r2SCAN predicts that V2W2Mo3 (C2/m) has a mean Bader charge (V) of 0.68 e, a mean Bader charge (W) of -0.52 e and a mean Bader charge (Mo) of -0.10 e. r2SCAN predicts that Sm2O2Te (I4/mmm) has a strongest infrared line of 358 cm-1, a strongest infrared line's intensity of 2666 km/mol, a total infrared intensity of 4131 km/mol and a highest polar longitudinal frequency of 546 cm-1. r2SCAN predicts that Rb2NaAl6F21 (C2) has an energy above hull of 1 meV/atom, a cohesive energy of 5.16 eV/atom and a density of 3.20 g/cm³. r²SCAN+U and HSE06 predicts that ZnMnWO6 (P42nm) (remark: signs depend on the cell's orientation) has a piezoelectric strain coefficient (d15) of 6.7 pC/N, a piezoelectric strain coefficient (d31) of 1.5 pC/N and a piezoelectric strain coefficient (d33) of -0.2 pC/N. r2SCAN predicts that Cu2HgSnTe3Se (Cm) has a density of 6.54 g/cm³, an energy above competing phases of 15 meV/atom and a cohesive energy of 2.82 eV/atom. r2SCAN gives a MoSc electrode on a-ZrO2 (remark: a learned potential made the glass) a work function of the parted electrode of 3.206 eV and a unrelaxed work of separation of 4.430 J/m². In experiments on Sb2S3 (orthorhombic, Pnma), the band gap is 1.7 eV (300 K). r2SCAN predicts that Sb2S3 (C2/m) has a r2SCAN gap without the coupling of 1.25 eV. r²SCAN with HSE06 band edges predicts that a S-site vacancy in silver indium disulfide (AgInS2) (R-3m) (optimal growth conditions for forming the defect) (remark: further charges may be stable) has a formation energy with Fermi level in mid gap of 0.82 eV. r²SCAN+rVV10 with HSE06 band edges gives C2/m TaSb2(001) on F-43m CdS(110) (remark: this method failed a lab check: a barrier's change between two metals on one substrate) an electron barrier of -0.05 eV and a hole barrier of 2.16 eV. HSE06 + spin-orbit coupling predicts that GaAs/InxAl1−xP (x = 0.4375), coherently strained to (001)-oriented GaAs has a hole barrier from the first layer into the second of 0.803 eV, a computed first layer's gap of 1.304 eV and a computed second layer's gap of 2.177 eV. r2SCAN predicts that Sr2GaTiO6 (Fm-3m) has a permittivity at 633 nm (ε1) of 2.5 and a permittivity at 633 nm (ε2) of 0.41. Boltzmann equation in PET-MAD, on a structure that the potential relaxed and DFT didn't predicts that B20 RuGe (temperature: 300, grain: 50) has a share of the lattice thermal conductivity that is tunnelling between modes at 300 K by the Boltzmann equation in a learned potential of 2.90 %, a share of the heat-carrying phonons' scattering that is by four-phonon collisions at 300 K by the Boltzmann equation in a learned potential of 6.8 %, a free path beyond which half of the heat is carried at 300 K by the Boltzmann equation in a learned potential of 24.4 nm, a lattice thermal conductivity along a at 300 K by the Boltzmann equation in a learned potential of 6.53 W/(m K), a lattice thermal conductivity along b at 300 K by the Boltzmann equation in a learned potential of 6.53 W/(m K) and a lattice thermal conductivity along c at 300 K by the Boltzmann equation in a learned potential of 6.53 W/(m K).